DFT results

amorphous Y0.6Nb0.4O1.16N0.5/GaN by r2SCAN meta-GGA (remark: a learned potential made the glass) -> gate dielectric density 4.975 g/cm^3, high-frequency dielectric constant of the insulator 4.936
CdI2-type VCl2 by r2SCAN+U+rVV10 -> high-frequency edge of the phonon DOS 332 1/cm, arithmetic mean of the phonon frequencies 205 1/cm, Debye temperature from the first moment of the phonon density of states 392 K, maximum phonon gap width Δω_max 12 1/cm, ZPE 38.0 meV per atom, specific heat capacity at constant volume cV (T = 298 K) 0.561 J g⁻¹ K⁻¹
MgNi3(P2O7)2 (P21/c) by r2SCAN+U -> hole effective mass at 4° from the c axis 9.4 mₑ, hole mass 4° off the bc-plane normal 20 mₑ, hole effective mass along the b axis 21 mₑ
Rb3Nd2DySe6 (C2/m) by HSE06 hybrid DFT (remark: 4f levels left out) -> calculated band-gap energy 2.66 eV
CaMg5Ga2 (Immm) by r2SCAN meta-GGA -> volume-specific absorption cross-section σ_abs/V of a small sphere in H₂O (400–700 nm) 12 μm²/μm³, volume-specific absorption cross-section σ_abs/V of a small sphere in H₂O (700–1350 nm) 4.4 μm²/μm³
Y2HfO5 (Pnma) by Boltzmann equation in the hybrid HSE06 -> ratio of coherences' conductivity κC to total lattice thermal conductivity at 300 K (Boltzmann equation, HSE06) 9.03 %, anisotropy factor κ_lat(max)/κ_lat(min) at T = 300 K from the BTE with the HSE06 hybrid functional 1.33, phonon thermal conductivity κph in the direction where it is lowest, from the Boltzmann equation with HSE06 at 300 K 6.01 W/m·K, mode-averaged relative phonon linewidth ⟨Γ/ω⟩ (HSE06 + BTE, 300 K) 2.01 %, HSE06 lattice thermal conductivity κ_lat at 300 K, averaged over x, y and z 6.99 W/m·K
Pd4CuGaP (P4/mmm) by HSE06 hybrid DFT -> ΔEf -0.62 eV atom⁻¹
LaMn2Si2B (P4/mmm) by r2SCAN meta-GGA -> imaginary part of the interband dielectric function at 0.5 eV 31, imaginary part of the interband dielectric function at 0.75 eV 27, imaginary part of the interband dielectric function at 1 eV 25, imaginary part of the interband dielectric function at 1.25 eV 26, imaginary part of the interband dielectric function at 1.5 eV 25, imaginary part of the interband dielectric function at 2 eV 17
Ni3Mn3S8 (R-3m) by r2SCAN meta-GGA -> worst-axis resistivity scaling figure of merit ρ0 × λ 27.8 ×10⁻¹⁶ Ω m², current spin polarisation P 52 %
NiPt3Sn (Pnma) by r2SCAN meta-GGA -> DOS at EF 0.60 per eV per atom
TiNbZn (C2/m) by r2SCAN meta-GGA -> Ti 3d orbital occupancy per atom 3.0, DOS-weighted average of E − EF over occupied Ti 3d states -1.35 eV, Nb 4d orbital occupancy per atom 4.5, DOS-weighted average of E − EF over occupied Nb 4d states -1.85 eV, Zn 3d orbital occupancy per atom 9.9, DOS-weighted average of E − EF over occupied Zn 3d states -7.29 eV
GePO3F (P2_1/c), at 300 K by r2SCAN+rVV10 -> lattice thermal conductivity along the a axis within a single 100 nm grain 2.1 W/m·K, single-grain lattice thermal conductivity κl (b axis, 100 nm grain) 0.86 W/m·K, lattice contribution to the thermal conductivity along c within one grain of size 100 nm 1.1 W/m·K